{"compound": "F6 Ga1 Na3", "space_group": "Fm-3m, #225", "method": "PBEsol", "electron band mass [m_0]": 0.55}
{"compound": "C49-TiSi2", "method": "r2SCAN", "spin polarization of the current (negative for minority spin) [%]": 0.0}
{"compound": "Hf1 Nb4 Ta1", "space_group": "P4/mmm, #123", "method": "PBEsol with the coupling to phonons", "electronic specific heat coefficient γ [mJ/(mol K²)]": 63.42}
{"compound": "Be1 Cu1 Zr1", "space_group": "P63/mmc, #194", "method": "r2SCAN", "ΔEf [eV atom⁻¹]": -0.1}
{"compound": "Au1 Na1 Te1", "space_group": "P21/m, #11", "method": "r2SCAN", "ΔEf [eV atom⁻¹]": -0.6}
{"compound": "Br5 Cl3 Cu3 Rb3", "space_group": "Pmmm, #47", "system": "nonmagnetic calculation", "method": "r2SCAN+rVV10", "ΔEf [eV atom⁻¹]": -1.2}
{"compound": "N1 O1 U2", "space_group": "Fm-3m, #225", "system": "nonmagnetic calculation", "method": "r2SCAN", "density ρ [g/cm^3]": 15.79, "cohesive energy of the solid [eV atom⁻¹]": 5.60, "N(EF) [per eV per atom]": 3.449}
{"compound": "Ga5 In1 N6", "space_group": "Cm, #8", "method": "r2SCAN", "density ρ [g/cm^3]": 6.266, "average nearest-neighbor distance ⟨dNN⟩ [Å]": 1.960, "lattice constant a [Å]": 12.00, "b-axis lattice constant [Å]": 3.242, "cell parameter along the c axis [Å]": 7.723, "interaxial angle β in the conventional cell [degrees]": 105.1}
{"compound": "KHgP", "space_group": "P63/mmc", "method": "r2SCAN", "density ρ [g/cm^3]": 5.41, "energy relative to competing phases [meV per atom]": 38, "cohesive energy of the solid [eV atom⁻¹]": 1.96, "N(EF) [per eV per atom]": 0.02}
{"compound": "BiAsO4", "space_group": "I41/a", "method": "r2SCAN+D4", "density ρ [g/cm^3]": 7.67, "energy relative to competing phases [meV per atom]": -144, "experiment": "density 7.64 g/cm³ (tetrarooseveltite, scheelite type, from X-ray cell)"}
{"compound": "SbTeCl9", "space_group": "P63", "method": "r2SCAN+D4", "net magnetization [μB/atom]": 0.0}
{"compound": "MgSnSi2O7", "space_group": "C2", "method": "MACE-MPA-0 (machine-learned potential)", "cell volume per atom [A^3/atom]": 12}
{"compound": "Al2 Te6 Zn3", "space_group": "R3, #146", "method": "r2SCAN+rVV10", "density ρ [g/cm^3]": 5.15, "energy relative to competing phases [meV per atom]": 19, "cohesive energy of the solid [eV atom⁻¹]": 3.03}
{"compound": "AlB2-type ZrB2", "system": "external pressure of 2.5 GPa", "method": "PBEsol", "remark": "without LO-TO splitting", "top zone-centre optical mode [cm⁻¹]": 798}
{"compound": "Hg2 K1 Mg1 P1", "space_group": "P4/nmm, #129", "method": "r2SCAN+rVV10, from the optical spectrum", "ωp,intra [eV]": 3.37}
{"compound": "AlNbC", "space_group": "R3m", "method": "PET-MAD-S 1.6 (machine-learned potential)", "frequency of the lowest Γ-point optical mode (negative values denote imaginary frequencies) [cm⁻¹]": 266.3}